GGA-PBE run on cubic TaMn [#221] finished: D_calc = 13.67 g/cm3, cohesive energy = 6.27 eV/atom, total density of states (TDOS) at E_F = 0.25 per eV per atom
r²SCAN run on YNi4Pd [F-43m] finished: D_calc = 8.77 g/cm3, energy above the lowest-energy combination of other phases = 84 meV atom⁻¹, cohesive energy = 4.78 eV/atom, total density of states (TDOS) at E_F = 0.96 per eV per atom
r²SCAN run on monoclinic BaBiO(BO3) [#11] finished: D_calc = 5.85 g/cm3, cohesive energy = 5.50 eV/atom
r2SCAN+rVV10 run on trigonal CuTa2S4 [#156] finished: D_calc = 7.47 g/cm3, energy above the lowest-energy combination of other phases = 24 meV atom⁻¹, cohesive energy = 5.80 eV/atom, total density of states (TDOS) at E_F = 0.31 per eV per atom
r²SCAN run on orthorhombic BaCu2SnS4 (CBTS) [#40] finished: D_calc = 4.53 g/cm3, energy above the lowest-energy combination of other phases = -13 meV atom⁻¹, cohesive energy = 4.08 eV/atom; vs measured: BaCu2SnS4 (trigonal, P31): density 4.582 g/cm³ (calculated from X-ray cell)
rev-vdW-DF2 run on monoclinic ordered BSe0.5S0.5 [#10] finished: D_calc = 3.68 g/cm3, energy above the lowest-energy combination of other phases = 19 meV atom⁻¹
GGA-PBEsol run on A15 Nb3Ir finished: D_calc = 11.73 g/cm3, nearest-neighbor distance averaged over all atoms = 2.630 Å, unit-cell parameter a = 5.108 Å, average nearest-neighbor distance at the 14-coordinate Nb site = 2.968 Å; vs measured: density 11.52 g/cm³, a = 5.133 Å (A15)
r²SCAN run on monoclinic Lu2ZnGeO6 [#14] finished: D_calc = 9.01 g/cm3, energy above the lowest-energy combination of other phases = 39 meV atom⁻¹, cohesive energy = 5.92 eV/atom